formula  symmetry  functional  D(E_F) [per eV per atom]
LaRhBr  R-3m  r2SCAN+rVV10  0.036
Ca8Mg2Ga  C2/m  r²SCAN  0.93
Rh2PtZn8  Immm  r²SCAN  0.29
BaRhSn2  Cmcm  r²SCAN  0.43
TiMnB3  Cmcm  r²SCAN  0.22
InZr3Te6  P21/m  r2SCAN+rVV10  0.27
Nb2AuN  Cmcm  r²SCAN  0.49
Ti6Al7  R-3m  r²SCAN  0.52
Ca2GeN  Cmcm  r²SCAN  0.22
Ba4PdAg3  Pmm2  r²SCAN  0.72
NpSi  Cmcm  r²SCAN  0.70
SrCu6Ga4  P-6m2  r²SCAN  0.36
LiCd3  P6_3/mmc  r²SCAN  0.27
Y3Mg3Ir2Cu  P-62m  r²SCAN  0.62
Ru6Al5As  Immm  r²SCAN  0.60
K2SrZnBi2  Pmc21  r2SCAN+rVV10  0.004
Pd11In5  P2/m  r²SCAN  0.23
AuZn  P2_13  r²SCAN  0.27
Li2CoIn8  P4/mmm  r²SCAN  0.35
TiPt7Si2  I4/mmm  r²SCAN  0.25
CaCuZn11  C2/m  r²SCAN  0.33
Ni2Rh2AsP  P4mm  r²SCAN  0.13
TiNbPt2  P4/mmm  r²SCAN  0.63
Pd2SnGe  P2_1/c  r²SCAN  0.30
Y4NiTe  Pnma  r²SCAN  0.59
SrNiGe  C2/m  r²SCAN  0.54
La2Mg4RuAg  Amm2  r²SCAN  0.71
TiFeGe  P-62m  r²SCAN  0.51
Sr2CaZn2  P4/mbm  r²SCAN  0.99
LaTcSi  P4/nmm  r²SCAN  0.52
Ta4Nb5Pd2  P-1  r²SCAN  0.84
SrYGa  Cmcm  r²SCAN  0.62